Computed values

We ran r2SCAN on AlSiP3 (Pnma, no. 62) and found that its average QTAIM atomic volume of Al is 5.8 Å3, its average QTAIM atomic volume of Si is 8.4 Å3 and its average QTAIM atomic volume of P is 24.9 Å3. We ran r2SCAN+U with independent particles and r2SCAN+U's gap on LaCrO4Cl (C2/m, no. 12) and found that its spread in the absorption edge across light polarizations is 0.05 eV, its ion-clamped dielectric constant within the independent-particle approximation (IPA) is 4.56, its α(589 nm) is 0.00 per μm and its photovoltaic efficiency limit for an absorber thickness of 50 nm is 5.5 %. We ran HSE06 on the Al_{Zn} defect in 4H-zinc(II) sulfide (site 2a at 0 0 0) and found that its (+1/0) CTL above the VBM is 3.37 eV and its (+1/0) CTL below the CBM is 0.04 eV. Experiment gives ZnS (phase not stated) a defect level below the conduction band of 180 meV, or 0.18 eV (for Al, donor) and a defect level below the conduction band of 74 meV, or 0.074 eV (for Al, donor, cation site). When a ScP contact to 6H-SiC (0001) is calculated with r2SCAN with HSE06 band edges (remark: this method failed its lab check), the n-type Schottky barrier is 1.18 eV and the p-type Schottky barrier is 1.73 eV. We ran r2SCAN on itsiite (Ba2CaSi4B2O14) (at 600 K) and found that its phonon thermal conductivity in the a direction inside one 100 nm grain is 1.5 W/mK, its intragrain lattice thermal conductivity along b for a grain size of 100 nm is 1.5 W/mK and its grain-interior phonon thermal conductivity parallel to c at 100 nm grain size is 1.2 W/mK. We ran r2SCAN on W on Al's site in amorphous MgAl2O4 (mean over sites, Fermi level at the valence band's top, against bcc W and fcc Al) (remark: the same calculation in HSE06 failed its lab check; a learned potential made the glass) and found that its ΔEf (charge state +3) is 0.07 eV, its ΔEf (charge state +2) is 1.23 eV, its ΔEf (charge state +1) is 3.39 eV, its ΔEf (charge state 0) is 6.38 eV and its ΔEf (charge state -1) is 10.24 eV. We ran r2SCAN on samarium oxybromide(100) (P4/nmm, no. 129) (3.9 Å film) and found that its maximum site-projected spin moment is 4.915 μB. When AsS5F (P1, no. 1) is calculated with r2SCAN+rVV10 (remark: without LO-TO splitting), the highest Γ-point phonon frequency is 554 cm⁻¹. We ran r2SCAN on HfZrTiPd4As4 (Pm, no. 6) (remark: metallic, and in good metals electrons carry most of the heat) and found that its B/G ratio is 2.43, its longitudinal elastic wave velocity (vl) is 4.86 km s⁻¹, its vt is 2.50 km s⁻¹, its vm is 2.80 km s⁻¹, its Debye temp. is 321 K and its minimal lattice thermal conductivity (k_min) is 0.81 W/mK. When ScTi5C6 (C2/m) is calculated with r2SCAN, the real part of the dielectric function at 633 nm is -0.13 and the optical dielectric constant (imaginary part, 633 nm) is 14. When KAgMgSeS (P-1, no. 2) is calculated with PET-MAD-S 1.6 (machine-learned potential), the atomic volume is 27 Å³/atom. When cubic GaV4S8 is calculated with SCAN, the E_f is -1.1 eV/atom. We ran r2SCAN with HSE06 band edges on a MgIn contact to GaN (10-10) (remark: this method failed its lab check) and found that its n-type Schottky barrier is 0.93 eV and its p-type Schottky barrier is 2.22 eV. When GeSeTe (C2/m, no. 12) is calculated with rVV10, the minimum optical phonon frequency ω_min at the Γ point (imaginary modes negative) is 48.28 cm⁻¹. We ran r2SCAN on V4As3 (C2/m, no. 12) and found that its magnetic moment is 0.0 Bohr magnetons per atom. We ran r2SCAN with HSE06 band edges on a HfSi2 contact to Ge (001) and found that its n-type Schottky barrier is 0.460 eV and its p-type Schottky barrier is 0.192 eV. We ran r2SCAN+rVV10 on the Al-terminated Ti2AlN (0001) (211 MAX type)–Cu3Au (111) interface (remark: this method failed its lab check) and found that its work of separation W_sep is 3.09 J/m^2, its work of adhesion (limited to the metal's work of cohesion) is 3.09 J/m^2 and its Young–Dupré contact angle is 26 degrees. When chalcopyrite copper gallium selenide (I-42d, no. 122) is calculated with SCAN, the shear modulus (isotropic average) is 32.3 GPa, the polycrystalline elastic modulus E is 83.8 GPa, the isotropic Poisson's ratio is 0.298, the elastic stiffness coefficient c11 is 95.6 GPa, the elastic stiffness coefficient c12 is 55.5 GPa and the elastic stiffness coefficient c13 is 56.0 GPa. We ran r2SCAN+rVV10 on C16H24Mn2N2O10 (P-1, no. 2) and found that its calculated minimum direct energy gap is 2.73 eV. When TiAl6(100) (C2/m, no. 12) (4.7 Å film) is calculated with PET-MAD-S 1.6 (machine-learned potential), the surface energy per unit area is 1.0 J/m^2. We ran r2SCAN on KGd(SO4)2·H2O (P2_1/c, no. 14) and found that its spin splitting between the valence band edges is 0.01 eV and its conduction band edge splitting ΔEc between spin channels is 1.46 eV. When diaspore (aluminum oxide hydroxide) (Pnma, no. 62) is calculated with r2SCAN, the static dielectric constant is 8. We ran r2SCAN on Mg2TiAl5 (I4/mmm) and found that its imaginary part of the interband dielectric function at 3 eV is 25 and its imaginary part of the interband dielectric function at 5 eV is 4.8. When MgNiPdGa (F-43m, no. 216) is calculated with r2SCAN, the elastic modulus c11 is 146 GPa, the elastic modulus c12 is 130 GPa and the elastic modulus c44 is 72.6 GPa. We ran v2-sregTM on hcp elemental silver (P6_3/mmc, no. 194) (+1% biaxial strain in the (11-20) plane) and found that its electronic density of states near the Fermi level (within about 0.2 eV) is 0.284 states/eV per atom and its Fermi velocity averaged over the Fermi surface is 13.45 10⁵ m/s. We ran r2SCAN on the (10-14) surface of CaZrO3 (R-3c) (ending in O over CaZrO, from the bulk band edges) and found that its E_vac − E_VBM is 6.4 eV. We ran r2SCAN+U on V3B7O12NI (I-4c2, no. 120) and found that its maximum local magnetic moment is 2.13 μB, its magnetisation μ0M is 0.41 T, its modulus of the electron spin polarization P(EF) is 100 % and its E(lowest non-FM order) − E(FM) is 6 meV per magnetic atom. When BaLuIn2 (P4/mmm, no. 123) is calculated with PBEsol, the minimum optical phonon frequency ω_min at the Γ point (imaginary modes negative) is 66.00 cm⁻¹. We ran r2SCAN+D4 on orthorhombic germanium monosulfide and found that its E_f is -0.3 eV/atom. Experiment gives it a formation enthalpy of -69 kJ/mol (orthorhombic). We ran r2SCAN on CeRuPO (P4/nmm, no. 129) and found that its density of states at the Fermi level is 0.64 per eV per atom. We ran HSE06 on the Al_{Y}–Si_{Y} pair in C-type yttrium(III) oxide and found that its metastable (+1/0) CTL above the VBM is 4.94 eV, its metastable (+1/0) CTL below the CBM is 0.72 eV, its metastable (0/-1) CTL above the VBM is 4.61 eV and its metastable (0/-1) CTL below the CBM is 1.05 eV. When Ba3Cu2Sb4 (C2/m, no. 12) is calculated with r2SCAN+rVV10, the elastic modulus c46 is 2.0 GPa.